DFT results

PET-OMat-S (machine-learned potential) predicts that Zr6IrTeSe in P-62c has a G_VRH of 45.71 GPa, an isotropic Young's modulus in the Voigt–Reuss–Hill (VRH) scheme of 120.8 GPa, a highest Γ-point phonon frequency of the simulation cell of 229.0 cm-1, a ΔE_mix vs. P-62m Zr6IrTe2 and P-62m Zr6IrSe2 of 11.39 meV per atom, an isotropic Poisson ratio (VRH) of 0.322 and a longitudinal acoustic velocity (polycrystalline average) of 4.588 km/s.
r2SCAN shifted to the HSE06 gap predicts that RbNaAgH3 in P21/m has a 589 nm refractive index along an indicatrix axis inclined at 24° to a of 1.82, a n(589 nm) at 41° from c of 1.90 and a b-axis refractive index at 589 nm of 2.04.
HISS+SOC gives Ca2Cu3Sb in R-3m (on the lattice of Ca2Pd3Sb) a DOS near EF (about ±0.2 eV) of 0.388 states/eV per atom.
r2SCAN+U predicts that Rb3Zn2MnF9 in P-3m1 has a formation energy of -2.90 eV per atom.
SOGGA11 predicts that La3Tl2Ga in P-3m1 (remark: doubtful: the cell isn't fully relaxed) has a DOS near EF (about ±0.4 eV) of 0.829 states/eV per atom.
r2SCANh gives forsterite (magnesium orthosilicate) in Pnma a computed band gap of 6.62 eV. Experimentally, it has a band gap of 7.8 eV (forsterite).
HSE06 gives CsCuScBr6 in P1 a computed Eg^dir of 2.03 eV.
r²SCAN gives BaSrAl4O8 in Imm2 (at 600 K) a frequency at which the normalised accumulated lattice thermal conductivity reaches 50% of 70 cm-1 and a frequency at which the normalised accumulated lattice thermal conductivity reaches 90% of 516 cm-1.